DFT results

r2SCAN+D4 predicts that Br3P [Pnma, no. 62] has a unit cell volume of 525.6 Å³ and a number of formula units Z of 4.
r²SCAN gives PdSiTe2 [I-42d, no. 122] a unit cell volume of 439.7 Å³ and a number of formula units Z of 4.
GGA-PBE gives As2AuCoS2 [P21, no. 4] a unit cell volume of 207.3 Å³, a number of atoms in the cell of 12 and a volume per atom of 17.27 Å³.
r²SCAN predicts that AgScTe2 [P3m1, no. 156] has a unit cell volume of 117.1 Å³ and a number of formula units Z of 1.
r²SCAN gives AlBa2O5Tl [Imma, no. 74] a unit cell volume (36 atoms) of 578.6 Å³.
r2SCAN+rVV10 gives FMg2Se4V [P-1, no. 2] a unit cell volume (16 atoms) of 317.9 Å³ and a volume per atom of 19.87 Å³.
r2SCAN+rVV10 gives S14Se10Te6W15 [P-6, no. 174] a unit cell volume of 949.5 Å³ and a number of atoms in the cell of 45.
LDA predicts that IrRe3 [Pm-3m, no. 221] has a unit cell volume (4 atoms) of 56.68 Å³ and a volume per atom of 14.17 Å³.
r²SCAN gives Cu2TeSe [P4mm] a unit cell volume of 85.40 Å³, a number of formula units Z of 1 and a volume per atom of 21.35 Å³.
r2SCAN-L predicts that MgNiGa [P-62m] has a unit cell volume (Z = 3) of 130.1 Å³.
SevenNet-l3i5 (machine-learned potential) gives CNTaZr [P4/mmm, no. 123] a unit cell volume of 47.03 Å³ and a number of formula units Z of 1.
r2SCANh gives CaLu2HfO6 [P-1] a unit cell volume (Z = 2) of 256.8 Å³ and a volume per atom of 12.84 Å³.